Simulation summary

formula, space group, system, theory, remark, result, lab value
monoclinic zirconia, -, germanium-for-zirconium substitution next to a magnesium-for-zirconium substitution (GeZr–MgZr), HSE06 hybrid DFT, -, "binding energy of the complex (Fermi level in the middle of the gap, isolated defects minus complex) 0.23 eV; binding energy of the complex (Fermi level at the conduction band minimum, isolated defects minus complex) -0.37 eV", -
ZrFe6Ga6, "Immm, No. 71", -, r2SCAN meta-GGA, -, Fermi-level DOS projected onto Zr 4d orbitals (per eV per Zr atom) 0.61; Fermi-level DOS projected onto Fe 3d orbitals (per eV per Fe atom) 0.43; Fermi-level DOS projected onto Ga 4s orbitals (per eV per Ga atom) 0.030; Fermi-level DOS projected onto Ga 4p orbitals (per eV per Ga atom) 0.20, -
β-zirconium monosilicide, "Cmcm, No. 63", -1.2% strain applied along the [010] axis, DFT (PBEsol), -, density of states N(E) averaged over approximately EF ± 0.2 eV 0.277 states/eV per atom; E_strain 2.553 meV per atom; stress along the uniaxial loading direction (positive for tension) -3.999 GPa, -
Ba2BiIrO6, P-1, "(110) surface, ending in 2 O over BiIr, from the bulk band edges", HSE06 hybrid DFT, -, surface electron affinity (EA) 4.49 eV, -
Mg3HgO4, "Cmmm, No. 65", native mercury interstitial (Hg_{i}), r2SCAN with HSE06 band edges, further charges may be stable, unpaired-spin count for q = +2 0.00; unpaired-spin count for q = +1 1, -
Li2ZrN2 (lithium zirconium nitride), "P-3m1, No. 164", -, r2SCAN meta-GGA, -, valence-band separation Ev1 − Ev2 0.00 eV, -
AgGeSeS2, "C2/m, No. 12", "two-dimensional (2D) nanosheet, 1-layer-thick film", r2SCAN+D3(BJ), -, cleavage energy 0.32 J m-2, -
non-crystalline Se0.54S0.34Ge0.12, -, -, r2SCAN with HSE06's shift, "a learned potential made the glass; this method failed a lab check: Tauc gap, between like materials", computed optical band gap Eg from the Tauc plot 1.773 eV, -
CdZn2Te3, "Cc, No. 9", -, HSE06 + SOC, -, thermoelectric power of the undoped crystal at 900 K with density-of-states scattering -948 uV/K, -
MgHg2ZnTe4, "P-4m2, No. 115", fixed CdHg2ZnTe4 cell, DFT (PBEsol), -, frequency of the lowest Γ-point optical mode (negative values denote imaginary frequencies) 23.26 cm-1, -
C9H11Cl3N2O3, "P-1, No. 2", -, r2SCAN+rVV10, -, 2p orbital population per N atom (occupied states) 3.6; centre of gravity of the occupied N 2p states with respect to the top of the valence band -4.14 eV; 3p orbital population per Cl atom (occupied states) 5.0; centre of gravity of the occupied Cl 3p states with respect to the top of the valence band -3.19 eV, -
Sr2SeO5, I4mm, -, r2SCAN meta-GGA, -, ab-plane effective electron mass 0.57 m_0; me*[001] 0.82 m_0, -
CaSc4In2S8, "C2/m, No. 12", -, r2SCAN+rVV10, -, computed E_gap 1.61 eV, -
Ga2Si4O11, "P-1, No. 2", -, r2SCAN+rVV10, -, density ρ 3.13 g/cm^3; formation energy ΔEcp relative to the most competing phases 83 meV per atom; E_coh per atom 6.04 eV atom⁻¹, -
ZrCoNiIn, F-43m, -, r2SCAN meta-GGA, -, Drude plasma energy ħΩ_p 3.27 eV; root-mean-square Fermi velocity 5.62 ×10⁵ m/s; ρ0λ product 27.7 ×10⁻¹⁶ Ω m²; current spin polarisation P 98 %, -
Pd3Ag2Se2, C2/m, -, r2SCAN meta-GGA, -, bandwidth of hyperbolic dispersion 0.00 eV; average interband dielectric loss factor ε″ over the 800–2500 nm band 32, -
Ag(SeO3)Cl, P-1, -, r2SCAN+rVV10, -, total magnetic moment per atom 0.00 Bohr magnetons per atom, -
Fe2AlB2 (001) surface, "Cmmm, No. 65", "outermost layer half a plane of Fe, subsurface AlB2", r2SCAN meta-GGA, -, γ_surf 3.03 J m-2, -
La2Ru2Ge, "C2/c, No. 15", -, r2SCAN meta-GGA, -, C44 30.8 GPa; C55 19.0 GPa; C66 27.4 GPa; C15 -10.4 GPa; C25 1.2 GPa; C35 -16.2 GPa, -
Cu10Sn3, P63/m, "Au substituting for Cu (site 1 of 4), 1 in 20", DFT (PBEsol), -, density of states N(E) averaged over approximately EF ± 0.4 eV 0.232 states/eV per atom, -
NiPt12O16, "P-1, No. 2", -, r2SCAN+U, -, magnitude of the Ni spin magnetic moment with spin-orbit coupling 1.68 μB; total spin moment M_spin with spin–orbit coupling (SOC) 2.02 μB per formula unit, -
"(001)-oriented TiSi contact on (111)-oriented silicon, with antimony substituted for silicon at the interface", -, 1.95×10¹⁴ atoms/cm², r2SCAN meta-GGA, the contact is strongly strained; an idealized interface; this method failed its lab check, energy of segregation from the silicon interior to the interface -0.96 eV; ΔE_seg (TiSi bulk → interface) -1.05 eV; dopant energy difference (TiSi interior minus Si interior) 0.09 eV, -
SnSi2O6, "C222, No. 21", (001) in-plane biaxial strain of -1.2%, DFT (PBEsol), -, volume per atom 16.1 Å³/atom, -
C14H10N2O5Zn, "P2/c, No. 13", -, HSE06 hybrid DFT, -, computed E_gap 2.87 eV, -
VW4Mo, "P-3m1, No. 164", -, r2SCAN meta-GGA, -, 400–700 nm absorption cross section per volume of a sphere in water in the small-particle limit 11 μm²/μm³; 700–1350 nm absorption cross section per volume of a sphere in water in the small-particle limit 4.2 μm²/μm³, -
NaAlB14, Imma, -, r2SCAN meta-GGA, -, electron band mass 0.53 m_0, -
Fe7Ge, P4/mmm, "double counting: fixed, bands: r2scan, kelvin: 600", "r2SCAN+DMFT at 600 K with a fixed double counting, paramagnetic", -, DMFT spectral gap in the paramagnetic state 0.0 eV; largest screened local moment along one axis from paramagnetic DMFT 2.10 μB; maximum DMFT instantaneous local moment √⟨m_z²⟩ 2.50 μB, -
Ag2ZnSnS4 (silver zinc tin sulfide), "I-4, No. 82", -, r2SCAN meta-GGA, -, r.m.s. amplitude of thermal vibration of S along the c-axis at T = 298 K 0.129 Å; u_rms of S perpendicular to c at 298 K 0.119 Å, -
NbBS, "R-3m, No. 166", -, r2SCAN+rVV10, -, C11 317 GPa; C12 70.2 GPa; C13 18.0 GPa; C33 77.5 GPa; C44 17.2 GPa; C14 1.4 GPa, -
AgFe2Mo3O12 (010) surface, "P-1, No. 2", "outermost layer O, subsurface O and AgO, from the bulk band edges", r2SCAN+U, -, VBM depth below vacuum 5.55 eV, -
In2O3 (indium oxide), "C2/m, No. 12", -3% strain applied along the [100] axis, r2SCAN+D4, -, computed minimum vertical band gap 1.393 eV, "unstrained In2O3 (cubic, Ia-3): band gap = 2.8 eV"
NbVO4 (001) surface, "C2/m, No. 12", "outermost layer 2 O, subsurface V, from the bulk band edges", HSE06 hybrid DFT, -, VBM depth below vacuum 6.09 eV, -